Calculated properties

hexagonal CaPd3Pt2 (space group P6/mmm, hexagonal); r²SCAN; resistivity–mean free path product along the worst axis 13.7 ×10⁻¹⁶ Ω m²
orthorhombic Ag2In9La3 (space group Immm, orthorhombic); r²SCAN; partial DOS of La 5d states at E_F per eV and La atom 1.00; partial DOS of La 4f states at E_F per eV and La atom 0.10; partial DOS of Ag 4d states at E_F per eV and Ag atom 0.068; partial DOS of In 5s states at E_F per eV and In atom 0.068; partial DOS of In 5p states at E_F per eV and In atom 0.24
Zr2NbSn (space group P4/mmm); r²SCAN; principal component of the electric field gradient at the zirconium site 1.34 ×10²¹ V/m²; η_Q(Zr) 0.00; magnitude of C_Q(Zr) 5.72 MHz; highest NQR transition frequency for Zr 1.72 MHz; principal component of the electric field gradient at the niobium site 7.28 ×10²¹ V/m²; η_Q(Nb) 0.00
orthorhombic Au8Nb3Ta (space group Immm, orthorhombic); SevenNet-0 (machine-learned potential); volume 18 Å³/atom
inverse spinel CuFe2O4 (space group Imma); B3LYP; lattice parameter a 5.833 Å; b-axis lattice constant 5.797 Å; unit-cell edge length c 8.970 Å
triclinic C16H12Mn3N2O16 (space group P-1, triclinic); r²SCAN+rVV10; shear modulus of elasticity 17.3 GPa; modulus of elasticity 44.7 GPa; Poisson ratio (ν) 0.29; ρ 2.30 g/cc; bulk modulus 31.7 GPa; universal anisotropy factor A_U 4.4
D024 Pd3Zr; r²SCAN (remark: metallic, and in good metals electrons carry most of the heat); electronic thermal conductivity LσT at room temperature (Wiedemann–Franz) 49 W/(m K); ratio of bulk modulus to shear modulus 2.20; v_l 5.31 km/s; v_t 2.83 km/s; Debye sound velocity v_D 3.16 km/s; Debye temperature 373 K; theoretical minimum κ_L 0.96 W/(m K)
orthorhombic AgAl4IrY2 (space group Amm2, orthorhombic), 193Ir Mössbauer spectrum; r²SCAN; Ir isomer shift relative to Ir metal 0.69 mm/s
tetragonal AlZn3 (space group I4/mmm, tetragonal); r²SCAN; lowest zone-center optical phonon frequency (negative if imaginary) 115.9 1/cm; e-ph resistivity at room temperature (I ∥ ab) 4.398 micro-ohm cm; c-axis electron-phonon resistivity at room temperature 4.867 micro-ohm cm; λ 0.511; electronic mean free path ℓ at room temperature 13.79 nm
Im-3m Na(110)/P63/mmc Ti(0001) interface, coincidence cell 3; r²SCAN+rVV10; work of separation W_sep 1.41 J/m2; shortest nearest-neighbor distance across the interface 3.05 Å; contact potential across the interface -1.71 eV
hexagonal AlEu3S7V (space group P63, hexagonal); r²SCAN; μ_0M 0.91 T; P(E_F) 100 %
orthorhombic Fe5Pd6Pt7 (space group Pmm2, orthorhombic); r²SCAN; maximum local magnetic moment 3.44 μB; μ_0M 0.92 T; absolute value of the spin polarization at E_F 48 %; energy by which FM order is favored over the best competing order 32.2 meV per magnetic atom
triclinic MgSO4·5H2O (space group P-1, triclinic); r²SCAN+rVV10; effective mass of holes at 16° to the a-axis 32 m_e
tetragonal PPt3Y (space group P4mm, tetragonal), biaxial ε_∥ = -3%, (001) plane; r²SCAN; lattice parameter a 3.858 Å; unit-cell edge length c 5.621 Å; ρ 14.00 g/cc; mean distance to the closest neighbouring atom 2.420 Å; distance from platinum to the closest atom in its first coordination shell 2.254 Å; longest Pt bond length in the first coordination shell 2.351 Å
trigonal PtTe2 (platinum ditelluride) (space group P-3m1, trigonal); r²SCAN+rVV10; E_exf 26.5 meV/Å²; exfoliation energy excluding the vdW contribution 5.8 meV/Å²
Ti3MoN4 (space group Pm-3m); r²SCAN; volume 10 Å³/atom
Ba3Ir(CN)3 (space group P63/m), C vacancy, in the growth that favours it most; r²SCAN with HSE06 band edges; defect formation energy of the +2 charge state for E_F at the valence band edge 0.99 eV; defect formation energy of the +1 charge state for E_F at the valence band edge 0.91 eV; defect formation energy of the 0 charge state for E_F at the valence band edge 1.03 eV; defect formation energy of the -1 charge state for E_F at the valence band edge 1.67 eV; defect formation energy of the -2 charge state for E_F at the valence band edge 2.73 eV
Pd3In (space group Pm-3m), (100) surface, ending in PdIn over 2 Pd; r²SCAN; vacuum work function 4.5 eV
YCuAsO (space group P4/nmm); r²SCAN; shear modulus of elasticity 33.9 GPa; modulus of elasticity 90.2 GPa; Poisson ratio (ν) 0.33; ρ 6.21 g/cc; bulk modulus 83.5 GPa; universal anisotropy factor A_U 1.4
In0.48Sn0.2W0.2Zn0.12O1.84 glass; r²SCAN (remark: a learned potential made the glass); zero-frequency dielectric constant 15.713
trigonal CaSb2Zn2 (space group P-3m1, trigonal), O_Sb, at the defect's most favorable μ limit; r²SCAN+rVV10 with HSE06 band edges (remark: further charges may be stable); defect formation energy of the +1 charge state for E_F at the valence band edge 2.49 eV; defect formation energy of the 0 charge state for E_F at the valence band edge 1.95 eV; defect formation energy of the -1 charge state for E_F at the valence band edge 1.96 eV
amorphous Si2N2O, Al on Si's site, mean over sites, Fermi level at the valence band's top, against fcc Al and Si; r²SCAN (remark: the same calculation in HSE06 failed its lab check in oxides; a learned potential made the glass); formation energy of the 0 charge state 0.79 eV; formation energy of the -1 charge state 1.17 eV
monoclinic Mn2O5V (space group C2/c, monoclinic); r²SCAN+U shifted to the HSE06 gap; calculated absorption edge offset above E_g 0.13 eV; E_onset (direct absorption, α = 10/μm) 2.05 eV; ideal solar conversion efficiency of a 0.5 micron thick PV cell without phonon-assisted absorption 21.1 %
rhombohedral HfN4Zr3 (space group R-3m, rhombohedral), (10-11) face, top layer half a layer of Zr, then N, Zr, N and Hf; r²SCAN; displacement of surface zirconium atoms away from the middle of the slab -0.22 Å